## orthorhombic YPtGa (space group Pnma)
r2SCAN, for the best-conducting or the mean polarisation results
lowest plasmon resonance energy (max-conductivity or avg. polarization): 14.25 eV

## tetragonal BaBiI (space group P4/nmm)
r2SCAN, for the best-conducting or the mean polarisation results
lowest plasmon resonance energy (max-conductivity or avg. polarization): 2.30 eV

## tetragonal Pd₄SiTe (space group P4/mmm)
r2SCAN, for the best-conducting or the mean polarisation results
lowest plasmon resonance energy (max-conductivity or avg. polarization): 15.60 eV

## cubic PdGa₂ (space group Fm-3m)
r2SCAN, for the best-conducting or the mean polarisation results
lowest plasmon resonance energy (max-conductivity or avg. polarization): 14.52 eV

## rhombohedral Hf₂TiC₂Cl₂ (space group R-3m)
r2SCAN+rVV10, for the best-conducting or the mean polarisation results
lowest plasmon resonance energy (max-conductivity or avg. polarization): 11.63 eV

## hexagonal HfRuP
r2SCAN, for the best-conducting or the mean polarisation results
lowest plasmon resonance energy (max-conductivity or avg. polarization): 21.82 eV

## Pt3Si (space group I4/mcm)
r2SCAN, for the best-conducting or the mean polarisation results
lowest plasmon resonance energy (max-conductivity or avg. polarization): 18.22 eV

## cubic IrAlSi (space group F-43m), wavelength: 633, thickness: 10
PBEsol, for the best-conducting or the mean polarisation results
remark: above a zero of ε1 at 2.32 eV that is too damped to count
lowest plasmon resonance energy (max-conductivity or avg. polarization): 20.89 eV

## tetragonal SrSb₂Te (space group P4/mmm), wavelength: 532, thickness: 10
PBEsol, for the best-conducting or the mean polarisation results
lowest plasmon resonance energy (max-conductivity or avg. polarization): 14.21 eV

## trigonal TlTe₂ (space group P-3m1), wavelength: 532, thickness: 10
PBEsol, for the best-conducting or the mean polarisation results
lowest plasmon resonance energy (max-conductivity or avg. polarization): 14.00 eV

## hexagonal CaZnGa (space group P-6m2), wavelength: 633, thickness: 10
PBEsol, for the best-conducting or the mean polarisation results
lowest plasmon resonance energy (max-conductivity or avg. polarization): 12.03 eV

## tetragonal YAsS (space group P4/nmm)
r2SCAN, for the best-conducting or the mean polarisation results
lowest plasmon resonance energy (max-conductivity or avg. polarization): 18.26 eV